Computed values

With r²SCAN, we obtain for BaRhF6 (R-3) a net magnetic moment μ of 0.12 μB/atom.

With r2SCAN+rVV10, we obtain for triclinic C16H20CoN14 (P-1) a net magnetic moment μ of 0.06 μB/atom.

Calculations on CoZnGa (Pmmm) with r²SCAN yield a net magnetic moment μ of 0.00 μB/atom.

With r2SCAN+rVV10, we obtain for monoclinic Cs2Sc2USe6 (C2/m) a net magnetic moment μ of 0.00 μB/atom.

With GGA-PBEsol, we obtain for hexagonal Hf6MnAsP (P-6) (AFM, alternating (10-11) planes) (remark: doubtful) a net magnetic moment μ of 0.00 μB/atom.

With r²SCAN, we obtain for antiperovskite Mn3AgN (Pm-3m) a net magnetic moment μ of 2.19 μB/atom.

Calculations on orthorhombic Cs2AgNbSe4 (Fddd) with r²SCAN yield a net magnetic moment μ of 0.00 μB/atom.

With r²SCAN, we obtain for La2FeAgC (P4/mmm) a net magnetic moment μ of 0.00 μB/atom.